DFT results

bcc Nb by LDA -> cell volume V (2 atoms) 34.20 Å³
orthorhombic Ta2ZnO6 in Imm2 by r2SCAN+rVV10 -> volume of the conventional unit cell 215.1 Å³, number of formula units Z 2